{"formula": "CdHg2MgTe4", "sg": "I-42m, no. 121", "case": "Li dopant on a Cd site, growth conditions giving the lowest defect formation energy", "xc": "r2SCAN+rVV10 with HSE06 band edges", "formation energy (charge +1, Fermi level at VBM) [eV]": 0.87, "formation energy (charge 0, Fermi level at VBM) [eV]": 0.85, "formation energy (charge -1, Fermi level at VBM) [eV]": 0.87}